Calculations on La2Ni2Ga3Al [Cmmm] with MACE-MPA-0 (machine-learned potential) yield a unit cell volume of 320.7 Å³ and a number of formula units Z of 2.